DFT results

With PBE+D3(BJ), we obtain for hexagonal Ag1 Ga1 Se1 Te1 (P-6m2, no. 187) a volume of the conventional unit cell of 222.5 Å³ and a number of formula units Z of 2.

Calculations on trigonal Al1 As3 Ga2 (P3m1, no. 156) with r2SCAN+rVV10 yield a cell volume V of 135.7 Å³ and a number of formula units Z of 1.

Calculations on tetragonal Hf1 Pt4 (I4/m, no. 87) with r2SCAN meta-GGA yield a volume of the unit cell (Z = 2) of 161.2 Å³ and a volume per atom of 16.12 Å³.

With r2SCAN+U+rVV10, we obtain for TlSrMn2Br8 (P-3) a volume of the unit cell (Z = 1) of 402.6 Å³.

Calculations on CuPt-ordered Ga2PAs (R3m) with DFT (PBE) yield a cell volume V (hexagonal axes) of 271.2 Å³, a number of formula units Z of 3 and a volume per atom of 22.60 Å³.

With DFT-LDA, we obtain for NiCu2 (P-3m1) a cell volume V (Z = 1) of 31.65 Å³.

With r2SCAN meta-GGA, we obtain for cubic Mg23 Pt1 Y6 (Fm-3m, no. 225) a unit cell volume (120 atoms) of 2935 Å³ and a volume per atom of 24.46 Å³.

Calculations on hexagonal barium platinate (P6_3mc, no. 186) with MACE-MPA-0 (machine-learned potential) yield a unit cell volume (Z = 2) of 165.1 Å³.

With r2SCAN meta-GGA, we obtain for SrN2 (I4/mmm) a cell volume of 92.52 Å³, a number of atoms in the cell of 6 and a volume per atom of 15.42 Å³.

With DFT (PBEsol), we obtain for tetragonal Na2 O4 Rb1 Re1 (I-4, no. 82) a cell volume of 266.3 Å³ and a number of formula units Z of 2.

With DFT (PBEsol), we obtain for orthorhombic ordered Hg0.25Mg0.75Se0.25Te0.75 (Amm2, no. 38) a volume of the unit cell (16 atoms) of 507.1 Å³.

With r2SCAN meta-GGA, we obtain for orthorhombic Al4 Pd1 Pt1 Sr2 (Amm2, no. 38) a unit-cell volume of 358.9 Å³ and a number of formula units Z of 2.

Calculations on spinel mercury thiochromite with optB86b-vdW yield a volume of the unit cell (Z = 8) of 1080 Å³.

With r2SCAN meta-GGA, we obtain for tetragonal CsO2 (I4/mmm) a conventional cell volume of 138.2 Å³, a number of atoms in the cell of 6 and a volume per atom of 23.04 Å³.

Calculations on cubic Ag1 Pt5 S8 (F-43m, no. 216) with r2SCAN meta-GGA yield a volume of the unit cell (56 atoms) of 1040 Å³ and a volume per atom of 18.57 Å³.

With DFT (PBEsol), we obtain for LaY3Si4 (Amm2) a volume of the unit cell of 351.9 Å³, a number of formula units Z of 2 and a volume per atom of 22.00 Å³.

With r2SCAN meta-GGA, we obtain for monoclinic Cd1 Te3 Zn2 (Cc, no. 9) a unit cell volume of 735.1 Å³ and a number of atoms in the cell of 24.

With r2SCAN+U, we obtain for tetragonal Mg4 O5 V1 (I4/mmm, no. 139) a conventional cell volume (Z = 2) of 189.8 Å³.

With PET-OMAD-S (machine-learned potential), we obtain for monoclinic Al2 Hg1 Se4 (C2, no. 5) a unit cell volume of 354.0 Å³, a number of atoms in the cell of 14 and a volume per atom of 25.29 Å³.

With PET-OMat-S (machine-learned potential), we obtain for tetragonal Fe1 Ir2 Pt1 (I-4m2, no. 119) a volume of the conventional unit cell of 110.5 Å³ and a number of formula units Z of 2.

Calculations on tetragonal Ni1 P1 Pd2 (I-4, no. 82) with DFT (PBE) yield a cell volume (32 atoms) of 428.5 Å³ and a volume per atom of 13.39 Å³.

With r2SCAN meta-GGA, we obtain for monoclinic Ga1 Ge1 Na1 S2 Se2 (C2, no. 5) a conventional cell volume (Z = 2) of 363.0 Å³.

With DFT (PBEsol), we obtain for monoclinic Nb11 Ta1 (P2/m, no. 10) a conventional cell volume of 210.2 Å³ and a number of atoms in the cell of 12.

Calculations on tetragonal aluminium monoxycarbide (P-4m2, no. 115) with DFT (PBEsol) yield a volume of the unit cell (4 atoms) of 44.51 Å³.